BiAgY4S8 (space group R3m, #160) | r2SCAN+rVV10 | ω_max 355 cm⁻¹ | highest LO phonon frequency at Γ 352 cm⁻¹ | DOS-weighted average phonon frequency ω_av 180 cm⁻¹ | Debye temperature Θ_D based on the mean phonon frequency ⟨ω⟩ 346 K | maximum phonon gap 24 cm⁻¹ | ZPVE 33.6 meV atom⁻¹
PdMg2F8 (space group C2/m, #12) | r2SCAN | ω_max 689 cm⁻¹ | highest LO phonon frequency at Γ 688 cm⁻¹ | DOS-weighted average phonon frequency ω_av 323 cm⁻¹ | Debye temperature Θ_D based on the mean phonon frequency ⟨ω⟩ 620 K | maximum phonon gap 56 cm⁻¹ | ZPVE 60.1 meV atom⁻¹
MgBa4Si2N6 (space group Fddd, #70) | r2SCAN | ω_max 885 cm⁻¹ | highest LO phonon frequency at Γ 885 cm⁻¹ | DOS-weighted average phonon frequency ω_av 342 cm⁻¹ | Debye temperature Θ_D based on the mean phonon frequency ⟨ω⟩ 655 K | maximum phonon gap 79 cm⁻¹ | ZPVE 63.5 meV atom⁻¹
Mn2Ca2O2SeS (space group Cm, #8) | r2SCAN | ω_max 585 cm⁻¹ | highest LO phonon frequency at Γ 585 cm⁻¹ | DOS-weighted average phonon frequency ω_av 235 cm⁻¹ | Debye temperature Θ_D based on the mean phonon frequency ⟨ω⟩ 450 K | maximum phonon gap 36 cm⁻¹ | ZPVE 43.7 meV atom⁻¹